Computed values

Crystal	Symmetry	Method	Remark	Result
La₅Ga	Cmmm	PBEsol	doubtful: it relaxed to a cell whose proportions differ from the given one's by over 8%	volume of the conventional unit cell 357.8 Å³; number of atoms in the cell 12; volume per atom 29.82 Å³
Ni₄SiGeO₈	F4̄3m	PBE	-	volume of the conventional unit cell 555.5 Å³; number of formula units Z 4
Na₃FeO₂	P4₂/mnm	r2SCAN	-	volume of the conventional unit cell 192.4 Å³; number of formula units Z 2
magnesium cyanamide	P6₃/mmc	LDA	-	volume of the conventional unit cell (8 atoms) 85.04 Å³